When orthorhombic Ca₂Cu₃O₅ (space group Cmmm) is calculated with r²SCAN, the orientation-averaged linear expansion coefficient α(300 K) is 13.2 ppm/°C, the mean linear CTE at 300 K (full QHA) is 14.0 ppm/°C, the mean Gruneisen coefficient γ(300 K) is 1.47, the rate of pressure rise with temperature at constant volume at 300 K is 4.3 MPa/K, the volumetric expansion from zero-point vibrations relative to the static lattice is 0.91 % of volume and the equilibrium volume at 300 K is 11.93 A^3/atom.
When monoclinic CaMg₁₄Co (space group Pm) is calculated with r²SCAN, the electronic density of states at the Fermi level N(E_F) is 0.39 per eV per atom.
When conduction electrons in orthorhombic TlBF₄ (space group Pnma) is calculated with HSE06 + spin-orbit coupling, the thermopower at 900 K for a doping level of 1e+18 cm⁻³ is -698 uV/K, the thermopower at 900 K for a doping level of 1e+19 cm⁻³ is -500 uV/K, the thermopower at 900 K for a doping level of 1e+20 cm⁻³ is -305 uV/K and the thermopower at 900 K for a doping level of 1e+21 cm⁻³ is -127 uV/K.
When monoclinic Ba₂Bi₂CuZnF₁₄ (space group C2/c) is calculated with r²SCAN, the size of the spin moment per copper atom with spin-orbit interaction included is 0.77 Bohr magnetons and the spin contribution to the total magnetic moment with SOC is 1.00 μB per formula unit.
We ran PBEsol on Ta3Ti2 (space group I4/mmm) and found that its softest optical mode frequency at q = 0 (negative if unstable) is 67.21 cm⁻¹.
When orthorhombic YZnInSe₃ (space group Cmcm) is calculated with r2SCAN+rVV10, the Pugh's ductility index (B/G) is 2.61, the longitudinal sound velocity is 3.00 km/s, the v_t is 1.51 km/s, the average sound speed v_avg is 1.69 km/s, the characteristic Debye temperature Θ is 170 K and the minimum lattice thermal conductivity κ_min is 0.38 W/(m K).
When monoclinic C₈H₈I₄ (space group P2₁/c) is calculated with rVV10, the hole eff. mass (directional harmonic avg.) is 1.246 m₀.
When rhombohedral UHSe₂ (space group R3m) is calculated with r2SCAN+rVV10, the U 6d electron count per atom (filled states) is 2.8, the U 5f electron count per atom (filled states) is 2.7, the VBM-referenced center of mass of the occupied U 5f partial DOS is -1.16 eV, the H 1s electron count per atom (filled states) is 0.9, the VBM-referenced center of mass of the occupied H 1s partial DOS is -3.96 eV and the Se 4p electron count per atom (filled states) is 4.1.
When tetragonal AgHg₂AlTe₄ (space group I4̄2m) is calculated with Meep, on r2SCAN+rVV10 with the gap of HSE06, the 248 nm extinction ratio as a wire-grid polarizer is 42.7 dB and the WGP transmission T (λ = 248 nm) is 42 %.
We ran r2SCAN+U on cubic NaAc₄Co₃O₁₂ (space group Im3̄) and found that its principal component of the electric field gradient at the sodium site is 0.00 ×10²¹ V/m², its principal component of the electric field gradient at the cobalt site is -14.6 ×10²¹ V/m², its asymmetry parameter η of the Co EFG tensor is 0.79, its Co quadrupolar coupling constant C_Q (absolute value) is 148 MHz, its frequency of the uppermost Co NQR line is 29.6 MHz and its principal component of the electric field gradient at the actinium site is 3.46 ×10²¹ V/m².
We ran r2SCAN+U on monoclinic ZnMnAs₂O₇ (space group P2₁/c) and found that its Pugh's ductility index (B/G) is 2.87, its longitudinal sound velocity is 6.06 km/s, its v_t is 2.95 km/s, its average sound speed v_avg is 3.32 km/s, its characteristic Debye temperature Θ is 429 K and its minimum lattice thermal conductivity κ_min is 1.3 W/(m K).
We ran r2SCAN+rVV10 on rocksalt TmSb and found that its N(E_F) with SOC is 0.11 per eV per atom.
We ran r²SCAN on orthorhombic BaSr₄Pd₂ (space group Ima2) and found that its average Bader volume of Ba is 44.0 Å³, its average Bader volume of Sr is 35.2 Å³ and its average Bader volume of Pd is 52.1 Å³.
When the (101̄2) surface plane of trigonal ScAlTeO₆ (space group P3̄1c) (terminated by 2 O over 2 O and AlTe) is calculated with r²SCAN, the surface energy is 1.32 J m⁻².
We ran r²SCAN on monoclinic Cd₂SnGeP₃As (space group Pm) and found that its density is 4.847 g/cm^3, its average nearest-neighbor distance is 2.442 Å, its a-axis lattice constant is 7.128 Å, its lattice parameter b is 8.306 Å, its cell length c is 7.143 Å and its interaxial angle β in the conventional cell is 108.9 deg.
We ran r2SCAN+rVV10 on BaSiO₃(001) (P2₁2₁2₁) covered by RuO₂(101) (P4₂/mnm) and found that its shortest distance across the interface is 2.17 Å and its interface dipole potential step ΔV is 2.25 eV.